Calculated properties

compound & symmetry & theory & result \\
\hline
tetragonal Ni$_5$Ir$_3$ & P4/mmm, tetragonal & r2SCAN & ρλ product along the least favorable axis 8.81 ×10⁻¹⁶ Ω m²; current spin polarisation P 6 % \\
TlCa3I8 & R-3m & r2SCAN+rVV10 & ρλ product along the least favorable axis 146 ×10⁻¹⁶ Ω m² \\
orthorhombic YCuIn & Pmma, orthorhombic & r2SCAN & ρλ product along the least favorable axis 48.6 ×10⁻¹⁶ Ω m² \\
triclinic La$_8$RuAg$_2$N & P$\bar{1}$, triclinic & r2SCAN & ρλ product along the least favorable axis 37.5 ×10⁻¹⁶ Ω m² \\
monoclinic LaPtTe & C2/m, monoclinic & r2SCAN+rVV10 & ρλ product along the least favorable axis 891 ×10⁻¹⁶ Ω m² \\
monoclinic Ni$_6$CuZn$_2$ & C2/m, monoclinic & r2SCAN & ρλ product along the least favorable axis 12.7 ×10⁻¹⁶ Ω m²; current spin polarisation P 60 % \\
rhombohedral Ca$_4$Ga$_3$ & R$\bar{3}$m, rhombohedral & r2SCAN & ρλ product along the least favorable axis 36.6 ×10⁻¹⁶ Ω m² \\
monoclinic MgHfZr$_2$N$_4$ & P2/m, monoclinic & r2SCAN & ρλ product along the least favorable axis 15.3 ×10⁻¹⁶ Ω m² \\
tetragonal CrMn$_2$Zn & P4/mmm, tetragonal & r2SCAN & ρλ product along the least favorable axis 14.2 ×10⁻¹⁶ Ω m²; current spin polarisation P 51 % \\
Ti4SnC2S & P-6m2 & r2SCAN & ρλ product along the least favorable axis 30.6 ×10⁻¹⁶ Ω m² \\
La2CuZn16 & R3m & r2SCAN & ρλ product along the least favorable axis 21.1 ×10⁻¹⁶ Ω m² \\
tetragonal Hf$_2$ZrNb & P4/mmm, tetragonal & r2SCAN & ρλ product along the least favorable axis 10.5 ×10⁻¹⁶ Ω m² \\